Compound  Space group  Method  Result
Ba2IrHgN  P4/mmm  GGA-PBEsol  volume of the conventional unit cell (5 atoms) 125.1 Å³; volume per atom 25.01 Å³
C₁₂H₁₈N₂Zn  P-1  r2SCAN+rVV10  volume of the conventional unit cell 572.2 Å³; number of atoms in the cell 66; volume per atom 8.670 Å³
HoVO4  I41/amd  SCAN  volume of the conventional unit cell (Z = 4) 311.0 Å³
ordered Si₀.₅Ge₀.₅  Cm  PET-OMAD-S (machine-learned potential)  volume of the conventional unit cell 254.9 Å³; number of atoms in the cell 12
Hg1 Mg1 P4 Pb1 Sn1  I-4  vdW-DF3-opt1  volume of the conventional unit cell 416.1 Å³; number of atoms in the cell 16
Cs1 Rb3 Te6 Th2  C2/m  r2SCAN+rVV10  volume of the conventional unit cell 1026 Å³; number of atoms in the cell 24
BaAuO2  Cmmm  SevenNet-0 (machine-learned potential)  volume of the conventional unit cell 298.7 Å³; number of atoms in the cell 16; volume per atom 18.67 Å³
Ag1 Br3  R-3m  AM05  volume of the conventional unit cell (hexagonal axes, Z = 3) 374.8 Å³
Ba2Ga2Al3  C2/m  r²SCAN  volume of the conventional unit cell (Z = 2) 391.0 Å³
Hf1 O4 Zn2  P4₁22  HSE  volume of the conventional unit cell 330.7 Å³; number of formula units Z 4; volume per atom 11.81 Å³
Mn1 O4 Pd1  P2₁/c  r2SCAN+U  volume of the conventional unit cell 118.2 Å³; number of formula units Z 2
B6 Mo2 Ta1  P6/mmm  PET-OMAD-S (machine-learned potential)  volume of the conventional unit cell 78.76 Å³; number of formula units Z 1
Ag1 F3  P6₃22  r²SCAN  volume of the conventional unit cell (8 atoms) 109.1 Å³
SrSn2O3  Pnma  r²SCAN  volume of the conventional unit cell (24 atoms) 448.8 Å³
B2 LuIr  -  HSE  volume of the conventional unit cell (2 atoms) 37.52 Å³; volume per atom 18.76 Å³
Ag1 Cl6 Rb1 Si1  P312  HSE  volume of the conventional unit cell 271.7 Å³; number of formula units Z 1
Al2 As1 In2 P3  Pmm2  r²SCAN  volume of the conventional unit cell 188.5 Å³; number of atoms in the cell 8; volume per atom 23.56 Å³
Ni1 Ru1  Cmmm  LDA  volume of the conventional unit cell 47.84 Å³; number of atoms in the cell 4
O5 Rb4 W1  I4  r2SCANh  volume of the conventional unit cell (Z = 2) 400.2 Å³
F8 I1 Rb1  Amm2  r²SCAN  volume of the conventional unit cell (20 atoms) 307.8 Å³
B2 Cr1 O6 V1  R-3  r2SCAN+U  volume of the conventional unit cell (hexagonal axes, Z = 3) 265.2 Å³
S4 Sb2 Sr3 Te2  R-3m  r2SCAN+rVV10  volume of the conventional unit cell (hexagonal axes, 33 atoms) 945.1 Å³
Al3 P1 Sb2  P3m1  PET-OMat-S (machine-learned potential)  volume of the conventional unit cell 161.5 Å³; number of formula units Z 1; volume per atom 26.92 Å³
Al24 Pt9 Sr4  P-1  r²SCAN  volume of the conventional unit cell 656.8 Å³; number of formula units Z 1